BeCaTe2 (space group I-42d), (110) face by r²SCAN => surface energy 0.28 J/m²
CaGeO3 (space group I41/a), (100) surface by r²SCAN => surface energy 1.95 J/m²